DFT results

Rb3Rh2Br9 [P63/mmc]
functional: r2SCAN+rVV10
rms vibrational amplitude of rubidium along a single axis at T = 0 K: 0.060 Å
rms vibrational amplitude of rhodium along a single axis at T = 0 K: 0.038 Å
rms vibrational amplitude of bromine along a single axis at T = 0 K: 0.052 Å

NaAuBaTe2 [P2/c]
functional: DFT-PBEsol
remark: doubtful
hole conductivity effective mass (directional harmonic mean): 0.574 m₀

Sc5Rh2PdIn2 [P4/mbm]
functional: DFT-r2SCAN
C_abs/V of a small sphere in water (400–700 nm): 16 μm²/μm³
C_abs/V of a small sphere in water (700–1350 nm): 5.8 μm²/μm³

Cr2ReO6 [P42/mnm]
functional: r2SCAN+U
shear modulus: 121 GPa
tensile modulus: 310 GPa
Poisson coefficient: 0.28
calculated density: 6.94 g/cm³
bulk modulus: 235 GPa
universal anisotropic index: 1.4

ordered Sb2Se2Te0.5S0.5 [P2/m], -1% biaxial strain in the (001) plane
functional: r2SCAN+D3(BJ)
strain energy Es: 1.619 meV atom⁻¹
mean biaxial stress (tension positive): -0.950 GPa

P4mm BaTiO3(100)/P4/nmm LaOF(001) heterojunction
functional: r2SCAN+rVV10 with HSE06 band edges
VBM of the film relative to the substrate: -0.808 eV
CBM of the film relative to the substrate: -3.92 eV

LiH2I [P21/m]
functional: SevenNet-0+D3(BJ) (machine-learned potential)
remark: doubtful
lowest ω_opt(Γ) (< 0 if imaginary): -239.3 cm⁻¹

Pd12Pt3Au [P4/mmm]
functional: DFT-r2SCAN
electronic density of states N(EF) with SO coupling: 1.44 per eV per atom

AgCu3In3 [I4mm]
functional: DFT-HSE06
remark: doubtful: it relaxed to a cell whose proportions differ from the given one's by over 8%
volume: 17.8 Å³ per atom

NiPd3Cu2 [P-3m1], u: 6.9, double counting: fixed, bands: r2scan, kelvin: 600
functional: r2SCAN+DMFT at 600 K with U = 6.9 eV and a fixed double counting
DMFT magnetic-ion character of the band-edge states (lesser of the two edge values, 0 if there is no gap or a broad band defines it): 0.00 %

In4Cl3F [Pmn21]
functional: r2SCAN+rVV10
shortest In–F distance: 2.28 Å
shortest In–Cl distance: 2.72 Å

post-perovskite CaPtO3
functional: DFT-r2SCAN
electron DOS effective mass: 3.9 m₀
300 K effective density of conduction-band states NC: 1.9e+20 per cm³
gap to the next-higher conduction band: 0.00 eV
effective mass (holes): 2.5 m₀
DOS effective mass m*_DOS (holes): 8.1 m₀
VB effective density of states at 300 K: 5.8e+20 per cm³